Calculated properties

MACE-MPA-0 (machine-learned potential) gives BaFePtP2 [F222] an E_f of -0.8 eV atom⁻¹. r2SCAN+rVV10 gives CaAu2GeSe4 [I222] an E_f of -0.7 eV atom⁻¹. DFT (LDA) predicts that C5H3Cl2HgI2Bi [C2/c] has an E_f of 0.0 eV atom⁻¹. WC gives ordered InSb0.5As0.5 [Cm] (remark: doubtful: it includes the strain energy of another functional's geometry) an E_f of -0.1 eV atom⁻¹. r2SCAN+rVV10 gives CmOI [P4/nmm] an E_f of -2.9 eV atom⁻¹. DFT (r2SCAN) predicts that BiZr3F15 [P-1] has an E_f of -3.7 eV atom⁻¹. DFT (r2SCAN) gives Fe3Co3Cu4 [P3m1] an E_f of 0.1 eV atom⁻¹. DFT (PBEsol) predicts that K2NaP [F-43m] has an E_f of -0.2 eV atom⁻¹.